With PBEsol, we obtain for tetragonal Pb₃Sn₂Se₅ [I4/mmm] a conventional cell volume of 551.5 Å³, a number of formula units Z of 2 and a volume per atom of 27.58 Å³.

Calculations on tetragonal Mg₂NbPt₃ [P4/mmm] with r2SCAN yield a conventional cell volume (Z = 1) of 94.20 Å³.

With HSE06, we obtain for monoclinic La₅Sn₂O₁₂ [C2/m] a conventional cell volume of 598.3 Å³ and a number of atoms in the cell of 38.

With HSE06+D3, we obtain for rhombohedral NaCu₃Te₂ [R3̄m] a conventional cell volume (hexagonal axes) of 345.4 Å³ and a number of atoms in the cell of 18.

With r2SCAN+rVV10, we obtain for Nb10O23I4 [Cmm2] a conventional cell volume of 1205 Å³ and a number of atoms in the cell of 74.

With PBEsol, we obtain for orthorhombic NaCd₂InS₄ [Pmm2] a conventional cell volume (Z = 1) of 205.1 Å³.

With r2SCAN, we obtain for NiIrSi4 [Aea2] a conventional cell volume (24 atoms) of 328.6 Å³.

Calculations on tetragonal YAgCuSi₂ [I4̄m2] with PBEsol yield a conventional cell volume (10 atoms) of 166.0 Å³.

Calculations on rhombohedral LaAgO₂ [R3̄m] with PBEsol yield a conventional cell volume (hexagonal axes) of 227.9 Å³, a number of atoms in the cell of 12 and a volume per atom of 18.99 Å³.

With r2SCAN, we obtain for monoclinic Ba₄RhPdAg₂ [Pm] a conventional cell volume of 260.9 Å³ and a number of formula units Z of 1.

Calculations on Bi4Te3 [C2/m] with PBEsol yield a conventional cell volume of 473.0 Å³ and a number of atoms in the cell of 14.

With r2SCAN+rVV10, we obtain for rhombohedral Rb₄La₃AcTe₈ [R3̄m] a conventional cell volume (hexagonal axes) of 1972 Å³ and a number of formula units Z of 3.